Simulation summary

rhombohedral InFeO₃ (space group R32) was studied in DFT (PBE), where its unit cell volume (hexagonal axes, 30 atoms) equals 352.6 Å³.
AgInGa4Te4Se4 (space group P-42m) was studied in SevenNet-0 (machine-learned potential), where its unit cell volume (Z = 1) equals 413.8 Å³ and its volume per atom equals 29.55 Å³.
Within DFT (r2SCAN), Ti6Hf2NbIn3 (space group Cmmm) is found to have a unit cell volume of 458.0 Å³ and a number of formula units Z of 2.
Within r2SCAN+SOC, Rb2TiCl6 (space group P-3m1) is found to have a unit cell volume (9 atoms) of 247.1 Å³.